{"formula": "CsTi2Cl7", "sg": "P2/c", "xc": "r2SCAN+U+rVV10", "elastic modulus c46 [GPa]": -2.3}
{"formula": "ZrTiC", "sg": "Pmmn", "xc": "r²SCAN", "elastic modulus c44 [GPa]": 84.5, "elastic modulus c55 [GPa]": 64.4, "elastic modulus c66 [GPa]": 108}
{"formula": "Ag2Zn3Al2", "sg": "C2/m", "xc": "r²SCAN", "elastic modulus c46 [GPa]": -11.8}
{"formula": "RuGe4P4", "sg": "P1", "xc": "r²SCAN", "elastic modulus c11 [GPa]": 196, "elastic modulus c12 [GPa]": 60.2, "elastic modulus c13 [GPa]": 79.9, "elastic modulus c22 [GPa]": 237, "elastic modulus c23 [GPa]": 46.2, "elastic modulus c33 [GPa]": 211}
{"formula": "ErPdTl", "sg": "P-62m", "xc": "r²SCAN", "elastic modulus c11 [GPa]": 147, "elastic modulus c12 [GPa]": 83.2, "elastic modulus c13 [GPa]": 77.1, "elastic modulus c33 [GPa]": 111, "elastic modulus c44 [GPa]": 36.3}
{"formula": "Bi3ScSe6", "sg": "P21/m", "xc": "r2SCAN+rVV10", "elastic modulus c11 [GPa]": 73.8, "elastic modulus c12 [GPa]": 29.1, "elastic modulus c13 [GPa]": 33.5, "elastic modulus c22 [GPa]": 84.0, "elastic modulus c23 [GPa]": 21.6, "elastic modulus c33 [GPa]": 49.2}
{"formula": "K4PbPu3O12", "sg": "Im-3m", "xc": "r²SCAN", "elastic modulus c11 [GPa]": 215, "elastic modulus c12 [GPa]": 41.7, "elastic modulus c44 [GPa]": 28.9}
{"formula": "ZrTiMoPd", "sg": "F-43m", "xc": "r²SCAN", "elastic modulus c11 [GPa]": 280, "elastic modulus c12 [GPa]": 114, "elastic modulus c44 [GPa]": 60.4}